Calculated properties

PBEsol predicts that CsNaI2O6 [Pm, #6] has a cell volume V of 182.5 Å³, a number of atoms in the cell of 10 and a volume per atom of 18.25 Å³.
r²SCAN+rVV10 predicts that Sc2Zr2C3 [Cmmm, #65] has a volume of the conventional unit cell of 206.9 Å³, a number of formula units Z of 2 and a volume per atom of 14.78 Å³.
MACE-MPA-0 (machine-learned potential) predicts that AgRu [P-6m2, #187] has a cell volume of 31.41 Å³ and a number of formula units Z of 1.
PBE gives Rb2Pb2H5Br [P4/mmm, #123] a unit cell volume (10 atoms) of 244.3 Å³.